Computed values

a learned potential, harmonic, on a structure that the potential relaxed and DFT didn't gives Ba$_{2}$Zn$_{6}$Ge$_{3}$ in P-62m, No. 189 a lowest zone-center optical phonon frequency (MLIP, imaginary shown as negative) of 70 cm-1, a ML-potential frequency of the top Gamma-point phonon excluding the LO shift of 229 cm-1, a lowest phonon frequency at cell-doubling wavevectors from a machine-learning potential (negative if imaginary) of 49 cm-1, a wavenumber of the largest imaginary mode from a machine-learned force field (written as negative, 0 if absent) of 0 cm-1, a MLIP maximum phonon frequency of 229 cm-1 and an average phonon frequency from a machine-learning interatomic potential of 125 cm-1. PET-MAD, harmonic, on a structure that the potential relaxed and DFT didn't gives AgZn$_{3}$ScSe$_{5}$ in P3m1, No. 156 a lowest zone-center optical phonon frequency (MLIP, imaginary shown as negative) of 28 cm-1, a ML-potential frequency of the top Gamma-point phonon excluding the LO shift of 282 cm-1, a lowest phonon frequency at cell-doubling wavevectors from a machine-learning potential (negative if imaginary) of 17 cm-1, a wavenumber of the largest imaginary mode from a machine-learned force field (written as negative, 0 if absent) of 0 cm-1, a MLIP maximum phonon frequency of 284 cm-1 and an average phonon frequency from a machine-learning interatomic potential of 144 cm-1. a learned potential, harmonic, on a structure that the potential relaxed and DFT didn't predicts that Zr5Al2SiN in C2/m has a lowest zone-center optical phonon frequency (MLIP, imaginary shown as negative) of 48 cm-1, a ML-potential frequency of the top Gamma-point phonon excluding the LO shift of 573 cm-1, a lowest phonon frequency at cell-doubling wavevectors from a machine-learning potential (negative if imaginary) of 48 cm-1, a wavenumber of the largest imaginary mode from a machine-learned force field (written as negative, 0 if absent) of 0 cm-1, a MLIP maximum phonon frequency of 574 cm-1 and an average phonon frequency from a machine-learning interatomic potential of 235 cm-1.